{"compound": "MgNiSnO4", "space_group": "Imma", "system": "(101) surface, ending in half a plane of Ni over Mg", "method": "r²SCAN+U", "local moment on the nickel atoms nearest the surface [μB]": 1.55}
{"compound": "Bi2InCrO6", "space_group": "P21/c", "system": "(10-1)-oriented surface, O termination above O", "method": "r²SCAN+U", "local moment on the chromium atoms nearest the surface [μB]": 2.37}
{"compound": "CaLa5In3", "space_group": "P-62m", "system": "(10-11) surface, ending in half a plane of LaIn over La and La", "method": "DFT-r2SCAN", "local moment on the lanthanum atoms nearest the surface [μB]": 0.10}
{"compound": "FeCo3", "space_group": "P4/mmm", "system": "(110)-oriented surface, FeCo3 termination above FeCo3", "method": "DFT-r2SCAN", "local moment on the iron atoms nearest the surface [μB]": 3.13, "local moment on the cobalt atoms nearest the surface [μB]": 2.03}
{"compound": "CePO4", "space_group": "P21/c", "system": "(001)-oriented surface, O termination above 2 O", "method": "r²SCAN+U", "local moment on the cerium atoms nearest the surface [μB]": 0.95}
{"compound": "double perovskite Sr2MgReO6", "system": "(101)-oriented surface, half a plane of Mg termination above O", "method": "DFT-r2SCAN", "local moment on the rhenium atoms nearest the surface [μB]": 0.37}
{"compound": "C3H8Cl5N2NaO2Os", "space_group": "P-1", "system": "(100)-oriented surface, H termination above H, C (out of CHN), N (out of HNClO), Cl, C, HClO (out of HNClO), H, HN (out of CHN), C, NaOs and H", "method": "r²SCAN+rVV10", "local moment on the osmium atoms nearest the surface [μB]": 0.96}
{"compound": "NiRh3Ga2", "space_group": "P-3m1", "system": "(0001) surface, ending in half a plane of Rh over Ga", "method": "DFT-r2SCAN", "local moment on the rhodium atoms nearest the surface [μB]": 0.42, "local moment on the nickel atoms nearest the surface [μB]": 0.95}
{"compound": "Co4Pt", "space_group": "I4/m", "system": "(101)-oriented surface, Co termination above Co and Pt", "method": "DFT-r2SCAN", "local moment on the cobalt atoms nearest the surface [μB]": 2.16, "local moment on the platinum atoms nearest the surface [μB]": 0.38}
{"compound": "YFeSi2", "space_group": "P21/m", "system": "(100)-oriented surface, Y termination above Si", "method": "DFT-r2SCAN", "local moment on the iron atoms nearest the surface [μB]": 1.14}
{"compound": "Ag6BiF12", "space_group": "P-1", "system": "(001)-oriented surface, Ag termination above F and AgF", "method": "DFT-r2SCAN", "local moment on the silver atoms nearest the surface [μB]": 0.12}
{"compound": "K2NiF4-type Sr2CrO4", "system": "(001)-oriented surface, O termination above Sr", "method": "r²SCAN+U", "local moment on the chromium atoms nearest the surface [μB]": 1.66}
{"compound": "Na2Ir(OH)6", "space_group": "P-1", "system": "(001)-oriented surface, OH termination above Na", "method": "r²SCAN+rVV10", "local moment on the iridium atoms nearest the surface [μB]": 0.49}
{"compound": "Co4Al3Si", "space_group": "P4/mmm", "system": "(100)-oriented surface, half a plane of Co termination above Al3Si", "method": "DFT-r2SCAN", "local moment on the cobalt atoms nearest the surface [μB]": 1.27}
{"compound": "CuAl2Si2O7F2", "space_group": "Pnma", "system": "(010)-oriented surface, F termination above Al", "method": "DFT-r2SCAN", "local moment on the copper atoms nearest the surface [μB]": 0.70}
{"compound": "MgVF6", "space_group": "P-1", "system": "(101)-oriented surface, F termination above 2 F", "method": "r²SCAN+U", "local moment on the vanadium atoms nearest the surface [μB]": 0.75}